First-principles data

r²SCAN+rVV10 with HSE06 band edges predicts that the cubic TiN(100)/monoclinic HfSe3(001) interface (remark: this method failed a lab check: a barrier's change between two metals on one substrate) has a Schottky barrier to the conduction band of 0.306 eV and a Schottky barrier to the valence band of 0.521 eV.
r²SCAN+rVV10 with HSE06 band edges predicts that the Bi(01-12)/single-layer SnSe contact (remark: this method failed a lab check: a barrier's change between two contacts, against spectra) has a Schottky barrier to the conduction band of 0.806 eV and a Schottky barrier to the valence band of 0.739 eV.
r²SCAN+rVV10 with HSE06 band edges predicts that the rhombohedral Ni3C(01-12)/tetragonal GeO2(110) interface, coincidence cell 2 (remark: this method failed a lab check: a barrier's change between two metals on one substrate) has a Schottky barrier to the conduction band of 0.536 eV and a Schottky barrier to the valence band of 3.21 eV.
r²SCAN+rVV10 with HSE06 band edges gives the Sr-terminated SrZrO3(010)–Pt(001) interface a Schottky barrier to the conduction band of 2.40 eV.